Computed values

Zn0.875Mg0.125Se/Hg0.3125Zn0.6875S0.125Se0.875 heterojunction, coherently strained to (001)-oriented GaAs by HSE06+SOC → barrier height for electrons going from Zn0.875Mg0.125Se to Hg0.3125Zn0.6875S0.125Se0.875 -0.769 eV, barrier height for holes going from Zn0.875Mg0.125Se to Hg0.3125Zn0.6875S0.125Se0.875 -0.319 eV, calculated band gap Eg of Zn0.875Mg0.125Se 2.418 eV, calculated band gap Eg of Hg0.3125Zn0.6875S0.125Se0.875 1.330 eV
Cd4O3S in No. 121, at a pressure of 12 GPa by r²SCAN → mean atomic volume 14.6 Å³/atom
F-43m InP (111)B/P63/mmc WSe2 (0001) junction, fit 2 by r2SCAN+rVV10 → ideal work of separation (W_sep) 0.325 J m-2, shortest distance across the interface 2.76 Å, interfacial dipole shift 0.482 eV
SnPb in No. 166, -3% strain along [1-100], no Poisson relaxation by HSE → calculated bandgap energy 0.00 eV